Calculated properties

Compound & Space group & measured & Theory & Result \\
\hline
Gd2 Ge1 O5 & Pnma, orthorhombic & - & r2SCAN & average vibrational frequency of the gadolinium atoms 138 cm⁻¹; average vibrational frequency of the germanium atoms 284 cm⁻¹; average vibrational frequency of the oxygen atoms 433 cm⁻¹ \\
Cd2 Hg1 Se3 & Cc, monoclinic & - & r2SCAN+rVV10 & average vibrational frequency of the mercury atoms 58 cm⁻¹; average vibrational frequency of the cadmium atoms 98 cm⁻¹; average vibrational frequency of the selenium atoms 148 cm⁻¹ \\
Ba1 Bi1 Cl1 O2 & Cmcm, orthorhombic & - & r2SCAN & average vibrational frequency of the barium atoms 100 cm⁻¹; average vibrational frequency of the bismuth atoms 117 cm⁻¹; average vibrational frequency of the oxygen atoms 379 cm⁻¹; average vibrational frequency of the chlorine atoms 111 cm⁻¹ \\
Ca3 N3 Ta1 & Cmcm, orthorhombic & - & r2SCAN & average vibrational frequency of the calcium atoms 206 cm⁻¹; average vibrational frequency of the tantalum atoms 159 cm⁻¹; average vibrational frequency of the nitrogen atoms 430 cm⁻¹ \\
Rb1 S8 V5 & Cm, monoclinic & - & r2SCAN & average vibrational frequency of the rubidium atoms 81 cm⁻¹; average vibrational frequency of the vanadium atoms 211 cm⁻¹; average vibrational frequency of the sulfur atoms 262 cm⁻¹ \\
La3 Ni1 Pd2 Sn3 & P-62m, hexagonal & - & r2SCAN & average vibrational frequency of the lanthanum atoms 104 cm⁻¹; average vibrational frequency of the nickel atoms 133 cm⁻¹; average vibrational frequency of the palladium atoms 88 cm⁻¹; average vibrational frequency of the tin atoms 115 cm⁻¹ \\
SrCrF4 & I4/mcm & - & r2SCAN+U & average vibrational frequency of the strontium atoms 150 cm⁻¹; average vibrational frequency of the chromium atoms 237 cm⁻¹; average vibrational frequency of the fluorine atoms 270 cm⁻¹ \\
As2 Sn1 Zn1 & P-4m2, tetragonal & As2 Sn1 Zn1 (chalcopyrite, I-42d): Debye temperature 271 K & r2SCAN+rVV10 & phonon band centre 159 cm⁻¹; Debye temperature from the mean phonon frequency 305 K; largest frequency gap in the phonon band structure 0 cm⁻¹; ZPVE 29.5 meV/atom; isochoric specific heat capacity (298 K) 0.282 kJ/(kg K) \\